Calculations on La2GeSiO7 (space group Cm) with r2SCAN yield a conventional cell volume of 335.8 Å³ and a number of formula units Z of 2.
Calculations on Ho4Ga2AlSi2 (space group No. 12) with r2SCAN yield a volume of the unit cell of 383.9 Å³ and a number of formula units Z of 2.
Calculations on Ba3Ce2ThAs6 (space group No. 12) with r²SCAN+rVV10 yield a unit cell volume of 744.7 Å³ and a number of formula units Z of 2.
With r²SCAN+D4, we obtain for Bi2Sb2SI2 (space group No. 12) a conventional cell volume of 502.5 Å³ and a number of atoms in the cell of 14.
With SevenNet-l3i5 (machine-learned potential), we obtain for EuRh2As2 (space group No. 139) a conventional cell volume of 197.0 Å³ and a number of formula units Z of 2.
Calculations on BaSrCuSi2O7 (space group No. 4) with r2SCAN yield a volume of the unit cell (Z = 2) of 348.7 Å³ and a volume per atom of 14.53 Å³.
With r2SCAN, we obtain for LaMgAl (space group No. 194) a cell volume V of 158.0 Å³, a number of atoms in the cell of 6 and a volume per atom of 26.34 Å³.
Calculations on BaCu2Ge (space group No. 59) with r2SCAN yield a volume of the unit cell (Z = 2) of 174.2 Å³.
With r2SCAN, we obtain for LiSrNb2O6F (space group No. 119) a unit cell volume (Z = 2) of 297.4 Å³.
With r²SCAN+rVV10, we obtain for MnAs2Te4 (space group No. 166) a volume of the unit cell (hexagonal axes) of 1204 Å³, a number of formula units Z of 6 and a volume per atom of 28.67 Å³.
Calculations on cubic vanadium carbide with r2SCAN yield a conventional cell volume of 71.20 Å³ and a number of formula units Z of 4.
Calculations on Ti3InN (space group Pm-3m) with PET-OMAD-S (machine-learned potential) yield a cell volume V of 71.43 Å³, a number of formula units Z of 1 and a volume per atom of 14.29 Å³.
Calculations on InGa2AlO6 (space group R3) with MACE-MPA-0 (machine-learned potential) yield a cell volume (hexagonal axes) of 312.1 Å³ and a number of formula units Z of 3.
With r2SCAN, we obtain for Zn7SeSTe5 (space group Cm) a volume of the conventional unit cell (28 atoms) of 734.9 Å³.
Calculations on ZrNbMo2Si2 (space group No. 31) with r2SCAN yield a unit cell volume of 193.7 Å³, a number of formula units Z of 2 and a volume per atom of 16.14 Å³.
With r2SCAN, we obtain for In3S4 (space group No. 227) a unit-cell volume (56 atoms) of 1349 Å³.
With r²SCAN+rVV10, we obtain for W2Se3S (space group Cm) a volume of the unit cell of 241.0 Å³, a number of atoms in the cell of 12 and a volume per atom of 20.08 Å³.
Calculations on KNaGa2Te4 (space group C2/c) with r²SCAN+rVV10 yield a unit-cell volume of 2135 Å³ and a number of atoms in the cell of 64.
With r²SCAN+rVV10, we obtain for Zn(OH)I (space group No. 9) a volume of the conventional unit cell (16 atoms) of 343.8 Å³ and a volume per atom of 21.49 Å³.
Calculations on Bi2Se (space group I41/amd) with PBEsol yield a unit cell volume of 375.9 Å³ and a number of atoms in the cell of 12.
With r2SCAN, we obtain for CaLu2O4 (space group No. 62) a cell volume V of 367.9 Å³ and a number of atoms in the cell of 28.
Calculations on Mg6LuHf (space group No. 187) with PET-OMAD-S (machine-learned potential) yield a conventional cell volume (Z = 1) of 178.1 Å³.
Calculations on GaMo4S8 (space group No. 216) with r2SCAN yield a unit cell volume (Z = 4) of 938.1 Å³.
Calculations on Rb2PdCl3Br (space group No. 38) with PET-MAD-S 1.6+D3(BJ) (machine-learned potential) yield a unit-cell volume of 451.7 Å³, a number of formula units Z of 2 and a volume per atom of 32.26 Å³.